Simulation summary

| Crystal | Symmetry | Case | Method | Remark | Result |
|---|---|---|---|---|---|
| AgBi2Pd2 | Immm, orthorhombic | - | DFT (r2SCAN) | - | reflectivity for light of wavelength 450 nm 55 %; reflectivity for light of wavelength 550 nm 59 %; reflectivity for light of wavelength 633 nm 62 %; reflectivity for light of wavelength 650 nm 63 % |
| CeO7Pa2 | R-3m, rhombohedral | - | DFT (r2SCAN) | - | conduction-band effective mass 9.90 m0 |
| Sc4Co3Ga | P4/mmm | - | DFT (r2SCAN) | - | magnetic moment 0.0 μB/atom |
| Cu3Li3Ni6Si4 | F-43m, cubic | - | DFT (r2SCAN) | - | weighted surface energy γ̄ (Wulff shape) 1.47 J/m²; particle flatness (Wulff model) 1; elongation of the Wulff shape 1; Wulff shape sphericity Ψ 0.95; E_f of a 5 nm nanoparticle -0.249 eV/atom |
| S8Ti5 | Cm, monoclinic | - | r²SCAN+rVV10 | - | nearest-neighbour Ti–S distance 2.37 angstrom |
| F3Sr | Cmcm, orthorhombic | - | DFT (r2SCAN) | - | d(log moment)/d(log volume) 0.11; bulk modulus of elasticity 61.0 GPa |
| CoGa2Mg | P21/c, monoclinic | - | DFT (r2SCAN) | - | single-crystal elastic constant C11 159 GPa; single-crystal elastic constant C12 68.1 GPa; single-crystal elastic constant C13 51.2 GPa; single-crystal elastic constant C22 163 GPa; single-crystal elastic constant C23 68.9 GPa; single-crystal elastic constant C33 191 GPa |
| Br2F4Rb2Rh | I4/mmm, tetragonal | - | DFT (r2SCAN) | - | conduction-band effective mass 48.00 m0 |
| thiospinel CuS4Zr2 | - | (110) slab, terminated by a half-occupied layer of ZrS2 over CuZrS2 | DFT (r2SCAN) | - | surface energy σ 1.0 J/m² |
| C5H7N11O6 | P-1, triclinic | under 0.5 GPa pressure | r²SCAN+D4 | doubtful | conduction-band effective mass 4.01 m0 |
| MnPtAl | P63/mmc | (11-20) surface | RPA, on RPBE's structures | - | ΔE_H* (RPA) -0.37 eV |
| Cu2GaAlO4 | P-3m1 | Mg on Cu's site | r²SCAN with HSE06 band edges | - | free-to-bound emission linewidth at 300 K (hole capture in charge state 0) 0.36 eV |
| Mn2Rh | Cmcm, orthorhombic | - | DFT (r2SCAN) | - | ΔH_f -0.4 eV/atom |
| In17N12 | P-4m2, tetragonal | - | r²SCAN+rVV10 | - | density 6.94 g/cm3; formation energy with respect to competing phases 32 meV atom⁻¹; cohesive energy per atom 3.63 eV/atom; Fermi-level density of states 0.08 per eV per atom |
| Cl6KPuRb | Cc, monoclinic | - | r²SCAN+U | - | VBM offset between the two spin channels 0.39 eV; opposite-spin conduction band edge above the CBM 1.06 eV |
| BaCl4Pd | Pbcn, orthorhombic | - | DFT (PBEsol) | - | calculated VBM–CBM gap 1.3 eV |
| Li2HfF6 (lithium hexafluorohafnate) | P-31m, trigonal | Hf interstitial | hybrid DFT (HSE06) | - | (2+/+) defect level above the top of the valence band 7.53 eV; (2+/+) defect level below the bottom of the conduction band 2.37 eV |
| InGaZnO4 (IGZO) | P2/m, monoclinic | pair made of a Zn-on-Ga antisite and N on the O site, long-range-ordered alloy | DFT (r2SCAN) | N_O–Zn_Ga(+3) may not be converged; N_O(+4) may not be converged | association energy for (N_O-Zn_Ga)^3+ formed from N_O^4+ + Zn_Ga^- (energy cost of separating the pair) 1.72 eV |
| As4BeCdGe2 | I-4, tetragonal | - | HSE06 + spin-orbit coupling | - | ratio of a-axis electrical conductivity to relaxation time at 600 K without doping 0.00055 ×10¹⁸ per Ω m s; ratio of a-axis electrical conductivity to relaxation time at 900 K without doping 0.022 ×10¹⁸ per Ω m s; undoped conductivity σ along lattice vector c divided by scattering time τ at 600 K 0.00041 ×10¹⁸ per Ω m s; undoped conductivity σ along lattice vector c divided by scattering time τ at 900 K 0.016 ×10¹⁸ per Ω m s |
| Ba2O6PaV | Fm-3m, cubic | - | hybrid DFT (HSE06) | - | calculated direct gap E_g^dir 3.04 eV |
| ZrIn2Al | I4/mmm | (100) surface, 4.1 Å film | DFT (PBEsol) | - | surface energy σ 1.4 J/m² |
| Al2AsB4P3Sb2 | Cm, monoclinic | - | DFT (r2SCAN) | doubtful | conduction-band effective mass 0.46 m0 |
| Sr3Al2As4 | C2/c | - | r²SCAN+rVV10 and r²SCAN | - | strongest IR peak position 302 cm-1; absolute infrared intensity of the most intense band 647 km/mol; total infrared absorption intensity 3060 km/mol; highest polar LO phonon frequency 351 cm-1 |
| Co2LaZn | R3m, rhombohedral | - | DFT (r2SCAN) | - | mean Bader charge on lanthanum atoms 1.40 e; mean Bader charge on cobalt atoms -0.50 e; mean Bader charge on zinc atoms -0.39 e |
| MgGeN2 (magnesium germanium nitride) | I-42d, tetragonal | - | GLLB-SC | - | orientationally averaged effective hole mass (harmonic average) 0.627 m0 |
| SrCoGa | P4/nmm | - | r²SCAN+rVV10 | - | CIE L* 77; CIELAB a* 1; CIELAB yellow-blue coordinate b* 8; CIE 1976 a,b chroma 8 |
| SiC | P3m1 | +2% biaxial strain in the (11-20) plane | DFT (PBEsol) | - | (11-20) out-of-plane strain -0.579 % |
| InTi | P4/mmm, tetragonal | - | DFT (r2SCAN) | - | Fermi-level density of states 0.38 per eV per atom |
| LaRh2Sn | Pmmn, orthorhombic | - | DFT (r2SCAN) | - | small-sphere absorption in water over the 400–700 nm range 17 μm²/μm³; small-sphere absorption in water over the 700–1350 nm range 4.6 μm²/μm³ |
| In3Sr2Zn | Cm, monoclinic | - | DFT (r2SCAN) | - | 3d orbital population per Zn atom (occupied states) 10; DOS-weighted average of E − E_F over occupied Zn 3d states -7.27 eV; 5s orbital population per In atom (occupied states) 1.3; DOS-weighted average of E − E_F over occupied In 5s states -5.57 eV; 5p orbital population per In atom (occupied states) 2.8; DOS-weighted average of E − E_F over occupied In 5p states -2.07 eV |
| cubic InP(110) covered by orthorhombic YCuS2(100) | - | - | r²SCAN+rVV10 | - | W_sep 0.48 J/m²; shortest film–substrate distance 2.17 angstrom; potential step due to the interface dipole -0.21 eV |
| Ge3La | Cmcm, orthorhombic | - | DFT (r2SCAN) | - | ε_2 at 3 eV excluding the intraband (Drude) term 13; ε_2 at 5 eV excluding the intraband (Drude) term 9.1 |